Computed values

Task: estimate the r2SCAN result for the (001) face of CoSr2O4 [I4/mmm] (terminated by O over Sr).
Answer: outward displacement of the outermost O atoms relative to the slab centre -0.01 angstrom

Q: What does DD-r2SCANH give for Sn2Be2P3As [C2]?
A: The calculated band gap Eg is 1.5 eV.

Q: What does HSE06+SOC give for holes in C10H24BrN2NaO5 [C2] (remark: The holes are so heavy that they may hop rather than move in bands, which the calculation assumes)?
A: The Seebeck coefficient at 300 K and a carrier concentration of 1e+18 cm⁻³ is 768 μV K⁻¹, the Seebeck coefficient at 300 K and a carrier concentration of 1e+19 cm⁻³ is 569 μV K⁻¹, the Seebeck coefficient at 300 K and a carrier concentration of 1e+20 cm⁻³ is 370 μV K⁻¹ and the Seebeck coefficient at 300 K and a carrier concentration of 1e+21 cm⁻³ is 166 μV K⁻¹.

Task: estimate the r2SCAN+rVV10 shifted to the HSE06 gap result for CuSeO3 [P2_1/m].
Answer: RI at 589 nm (almost normal to the bc plane) 1.96, RI at 589 nm (5° from the c axis) 1.97 and refractive index at 589 nm for light polarized along b 2.05

Task: estimate the evGW@r2SCAN result for stannite-type HgCu2SiTe4 (under an applied pressure of 2 GPa).
Answer: calculated Eg^dir 0.681 eV

Q: What does optB88-vdW give for AuLiSb2 [C2/m]?
A: The V/N is 23 Å³/atom.

Q: What does r2SCAN+rVV10 give for Ga2HgSe2 [R-3m]?
A: The stiffness coefficient c11 is 78.8 GPa, the stiffness coefficient c12 is 20.8 GPa, the stiffness coefficient c13 is 9.9 GPa, the stiffness coefficient c33 is 30.0 GPa, the stiffness coefficient c44 is 6.4 GPa and the stiffness coefficient c14 is 4.0 GPa.

Q: What does r2SCAN+rVV10 give for Ca6Sb3As [P2_1/c]?
A: The E(VB) − E(VB−1) is 0.07 eV.

Task: estimate the r2SCAN result for Al5Ge [Cmmm].
Answer: interband contribution to ε2 at 3 eV 7.4 and interband contribution to ε2 at 5 eV 1.5

Task: estimate the r2SCAN result for interfacial gallium impurity on germanium lattice sites, NiGe(010) on Ge(001) (1.55×10¹⁴ cm⁻²) (remark: an idealized interface; this method failed its lab check).
Answer: site energy when replacing germanium in the interior of NiGe, with the main interface site taken as zero 0.11 eV

Q: What does r2SCAN give for Ga5InP5Sb [P3m1] (with the lattice vectors of InGa5As5Sb)?
A: The lowest Γ-point phonon frequency excluding acoustic modes (imaginary reported as negative) is 39.06 cm^-1.

Q: What does r2SCAN give for PdCa2P3 [Fmmm]?
A: The Pd 4d electron count per atom (filled states) is 9.4, the centroid of the occupied Pd 4d PDOS (EF = 0) is -3.76 eV, the P 3p electron count per atom (filled states) is 4.0 and the centroid of the occupied P 3p PDOS (EF = 0) is -3.79 eV.

Q: What does r2SCAN give for W4PtC3 [P-6m2]?
A: The formation energy is -0.2 eV/atom.

Task: estimate the r2SCAN+rVV10 result for amorphous Al51Y28Si21 oxide (remark: a learned potential made the glass).
Answer: harmonic phonon specific heat at 500 K 0.778 J/g·K and harmonic phonon specific heat at 600 K 0.816 J/g·K

Task: estimate the r2SCAN result for PdErSb [F-43m] (remark: may be too low, without LO-TO splitting).
Answer: phonon cut-off frequency ν_max 166 cm^-1

Q: What does r2SCAN give for GaZn2Sr5 [I4/mcm]?
A: The logarithmic derivative of the magnetic moment with respect to volume is 1.01 and the bulk modulus (K) is 23.8 GPa.

Q: What does r2SCAN give for TiMnPt6 [P4/mmm]?
A: The DOS at the Fermi level (SOC included) is 0.68 per eV per atom and the atomization energy per atom with SOC is 5.57 eV/atom.

Q: What does r2SCAN give for OsLaSi3 [I4mm]?
A: The V/N is 18 Å³/atom.

Task: estimate the r2SCAN result for C49-TiSi2(131)/Si(111) interface with As substituted for Si (1.3×10¹⁴ cm⁻²) (remark: an idealized interface; this method failed its lab check).
Answer: ΔΦBn (doped − undoped) -0.17 eV

Task: estimate the r2SCAN+rVV10 result for LaSrLiAs2 [P6_3mc].
Answer: calculated density 4.89 g/cm^3, energy relative to competing phases 22 meV atom⁻¹ and atomization energy per atom 4.22 eV/atom

Q: What does r2SCANh give for imiterite HgAg2S2?
A: The calculated Eg^dir is 1.478 eV.

Task: estimate the r2SCAN+rVV10 result for C14H15N3O3 [P-1].
Answer: electron effective mass at 10° from [101] 0.87 m_0, effective electron mass at 10° to the b* axis 3.6 m_0 and electron effective mass at 12° from [10−1] 11 m_0

Task: estimate the r2SCAN result for a self-trapped electron in Bi6HfO16P2 [C2] (remark: no self-trapped carrier was found).
Answer: polaron binding energy 0.00 eV

Q: What does r2SCAN give for Ir4TiSc3 [P4/mmm] (remark: metallic, and in good metals electrons carry most of the heat)?
A: The κel at 300 K from the Wiedemann–Franz relation is 53 W m⁻¹ K⁻¹, the K/μ is 2.27, the longitudinal wave velocity is 4.93 km s⁻¹, the transverse sound velocity is 2.60 km s⁻¹, the average sound velocity is 2.90 km s⁻¹, the ΘD is 342 K and the κ_min is 0.88 W m⁻¹ K⁻¹.